DFT results

r²SCAN gives Cu3BO6 (space group Pnma) (remark: the magnetic order is undecided) a maximum on-site magnetic moment of 0.91 μ_B, a spontaneous magnetization of 0.26 T and a lowest energy among non-FM spin configurations, referenced to FM of -30 meV per magnetic atom.
HSE gives orthorhombic SrCuCmSe3 (space group Cmcm) a computed band-gap energy of 1.94 eV.
r2SCAN+rVV10 with HSE06 band edges predicts that a hexagonal Ru(10-10)/tetragonal Pb2ZrTiO6(110) [perovskite (100)] Schottky contact (remark: this method failed a lab check: a barrier's change between two metals on one substrate) has a p-type SBH of 1.97 eV.
r²SCAN gives triclinic Lu4 O12 Zr3 (space group P1) an average Bader volume of Lu of 11.8 Å3, an average Bader volume of Zr of 10.2 Å3 and an average Bader volume of O of 13.6 Å3.
r2SCAN+D3(BJ) predicts that cubic xenon (space group Im-3m) has a V/N of 62.7 Å3/atom.
r2SCAN+rVV10 shifted to the HSE06 gap predicts that triclinic C18H15Cl6NO5 (space group P1) has a photon energy at which the direct absorption coefficient reaches 1 μm⁻¹ of 4.06 eV, a computed absorption onset relative to the band gap of 0.01 eV, a photon energy at which the direct absorption coefficient reaches 10 μm⁻¹ of 4.33 eV, an α at 589 nm (direct transitions only) of 0.00 per μm and an ideal PCE at 0.5 μm absorber thickness (direct transitions only) of 0.0 %.
r2SCAN+U+rVV10 predicts that NiCo3O8 (space group R-3m) has an energy cost of exfoliation per unit area (ΔE_exf) of 22.55 meV/Å^2.
optB88-vdW gives tetragonal zirconium monosulfide (space group P4/nmm) (ε_biax = -0.8% in the (110) plane) (remark: doubtful) an average Fermi velocity of 4.732 10⁵ m/s.